DFT results

crystal, space group, case, theory, remark, result
crystalline Ti3MoC4 in contact with a-Al2O3, -, -, r²SCAN with HSE06 band edges, a learned potential made the glass; doubtful, hole barrier height 3.721 eV
Ga4Eu, I4/mmm, "neutral Ga_{Eu}, supercell of 25 atoms", r²SCAN, doubtful, mean density of states in a window of roughly ±0.4 eV centred on EF 0.618 states/eV per atom